When Hf3CB2 in #139 is calculated with DFT-PBEsol, the volume of the conventional unit cell (12 atoms) is 157.9 Å³.
We ran DFT-PBEsol on Mg2STe in #156 (remark: doubtful) and found that its volume of the conventional unit cell (4 atoms) is 109.9 Å³.
When TiSn5O3 in #4 is calculated with DFT (r2SCAN), the unit-cell volume is 434.5 Å³ and the number of formula units Z is 2.
We ran DFT (r2SCAN) on Ti5Zn2Al in #123 and found that its conventional cell volume (Z = 1) is 129.1 Å³.
We ran DFT-PBEsol on Cd5S4Se in #82 and found that its unit cell volume (20 atoms) is 504.8 Å³ and its volume per atom is 25.24 Å³.
When KAgO2 in #47 is calculated with vdW-DF-C09, the unit-cell volume is 60.93 Å³ and the number of atoms in the cell is 4.
We ran r2SCAN+rVV10 on CsHg4P3 in #123 and found that its unit cell volume (Z = 1) is 207.0 Å³ and its volume per atom is 25.87 Å³.
When La2S2Se in #166 is calculated with PET-OMat-S+D3(BJ) (machine-learned potential), the unit-cell volume (hexagonal axes) is 443.1 Å³ and the number of formula units Z is 3.
When CsMnBr3 (caesium manganese bromide) in #194 is calculated with PBE+D3, the unit-cell volume (10 atoms) is 320.9 Å³.
We ran hybrid DFT (HSE06) on BeAg2SnTe2Se2 in #5 and found that its volume of the unit cell is 438.7 Å³ and its number of formula units Z is 2.
We ran hybrid DFT (HSE06) on Ta3Hf2W3 in #71 and found that its unit cell volume (Z = 2) is 289.6 Å³.
When Rb2VF5 in #123 is calculated with r2SCAN+U, the cell volume V (Z = 1) is 152.2 Å³ and the volume per atom is 19.02 Å³.